DFT results

Crystal, Symmetry, System, Functional, Remark, Result, experiment
rock salt indium(III) phosphide, Fm-3m, "(001) biaxial strain, ε∥ = -1.5%, ε⊥ = 0", hybrid DFT (HSE06), -, calculated E_gap 0.00 eV, unstrained InP (F-43m): band gap = 1.34 eV (298 K)
InGa2N3, Cmc21, -, hybrid DFT (HSE06), -, "κL along the highest-κL direction (BTE, HSE06, 300 K) 74.26 W m⁻¹ K⁻¹", -
Na5LiB6O12, P1, (123) face, DFT (r2SCAN), -, E_surf 0.63 J/m2, -
Nb3Bi, Pm-3n, -, PBEsol + spin-orbit coupling, -, superconducting pairing gap 0.052 meV; superconducting London penetration depth 110 nm; superconducting coherence length 910 nm; phonon-enhanced Sommerfeld coefficient 4.6 mJ/(K² mol of formula units); Fermi-level density of states g(EF) summed over spin 0.34 per eV per atom; plasma frequency 2.2 eV, -
MgMn2Rh2P4, P-3m1, -, r2SCAN+rVV10, -, net spin moment 0.00 Bohr magnetons per atom, -
Y2TiRh4P3, P-4m2, -, DFT (r2SCAN), -, unscreened free-carrier plasma energy ħω_p 2.14 eV; lowest unscreened intraband plasma energy over electric-field directions 2.09 eV; energy of the lowest-lying plasmon 18.52 eV; solar absorptance of an opaque sample 52 %; light transmittance τv of a 10 nm layer 24 %; width of the energy range where the principal components of Re ε differ in sign 0.00 eV, -
CuBeAsO4, I-4, -, DFT (r2SCAN), -, mean Bader basin volume V_Bader of Cu 13.1 Å³; mean Bader basin volume V_Bader of Be 1.4 Å³; mean Bader basin volume V_Bader of As 7.6 Å³; mean Bader basin volume V_Bader of O 14.0 Å³, -
Sc2ZrPd2Pt, Immm, -, DFT (PBEsol), -, calculated E_gap 0.00 eV, -
Ca2RhSbO6, P21/c, -, DFT (r2SCAN), -, electron effective mass me* along the b direction 1.5 m_0; effective mass of electrons at an angle of 5° to the normal of the (100) plane 1.9 m_0; electron mass 5° off the c-axis 2.2 m_0, -
Ag3SnP7, P21/m, "(100) face, Ag2Sn termination above 3 P", DFT (r2SCAN), -, vacuum work function 4.92 eV, -
ordered Cd0.5Zn0.5Te, I-42d, -, r2SCAN + spin-orbit coupling, -, ratio of a-axis electrical conductivity to relaxation time at 900 K without doping 0.0021 ×10¹⁸ per Ω m s; intrinsic σ/τ along c at 900 K 0.0021 ×10¹⁸ per Ω m s, -
Cu3Se2, P-421m, -, DFT (r2SCAN), -, bulk elastic modulus 83 GPa, -
amorphous Sb33Ge26As11Te30, -, -, r2SCAN with HSE06's shift, "a learned potential made the glass; this method failed a lab check: Tauc gap, between like materials", calculated Tauc-plot optical bandgap 0.221 eV, -
Sb2F13, P-1, -, r2SCAN+rVV10, -, net spin moment 0.07 Bohr magnetons per atom, -
ordered NaInSe1.5Te0.5, C2, -, DFT (r2SCAN), -, volume 32.1 Å3/atom, -
amorphous As35Ge13Se52, -, -, r2SCAN+rVV10, a learned potential made the glass, ⟨Z*⟩ of As 0.92 e; ⟨Z*⟩ of Ge 2.37 e; ⟨Z*⟩ of Se -1.21 e, -
HfSnSi2O8, I-4m2, -, PET-OMat-S (machine-learned potential), -, bulk elastic modulus 199 GPa, -
Sc5Ta2B12, Immm, -, DFT (r2SCAN), -, modulus of elasticity in shear 197 GPa; Young's modulus E 443 GPa, -
Rh2Ga2Ge, P-3m1, "Si at the Ga position, 1 in every 12 substituted", r2SCAN+SOC, -, density of states within about 0.4 eV of the Fermi energy 0.433 states/eV per atom, -
C14H26N2O8, C2, -, r2SCAN+rVV10, -, mean Bader basin volume V_Bader of C 7.8 Å³; mean Bader basin volume V_Bader of H 5.0 Å³; mean Bader basin volume V_Bader of O 16.3 Å³; mean Bader basin volume V_Bader of N 12.2 Å³, -
Sr2Sc2(B2O5)(BO3)2, P-1, "(010) face, O termination above SrO", DFT (r2SCAN), -, E_surf 0.81 J/m2, -
LaSi5, C2/m, -, DFT (r2SCAN), -, Im ε_inter at ħω = 3 eV 20; Im ε_inter at ħω = 5 eV 11, -
HfTi6Sn, Amm2, -, DFT (r2SCAN), -, Hf 5d PDOS at EF (states/eV/Hf atom) 0.61; Ti 3d PDOS at EF (states/eV/Ti atom) 0.75; Sn 5s PDOS at EF (states/eV/Sn atom) 0.016; Sn 5p PDOS at EF (states/eV/Sn atom) 0.13, -
NaFeP2O6F2, P21/c, -, r2SCAN+U shifted to the HSE06 gap, -, long-wavelength refractive index 1.62; high-frequency dielectric constant 2.64; 589 nm refractive index 1.65; long-wavelength refractive-index anisotropy 0.013; Δn at 589 nm 0.015; Abbe no. 28, -